compound, symmetry, case, method, result
CaIr2In2, I4/mmm, "+3% uniaxial strain along [001], other dimensions held", r²SCAN, "density of states within about 0.2 eV of the Fermi level 0.439 states/eV per atom; uniaxial stress, positive in tension 5.104 GPa"
ScZrCoSi2, C2/m, -, PBEsol, density of states within about 0.2 eV of the Fermi level 0.562 states/eV per atom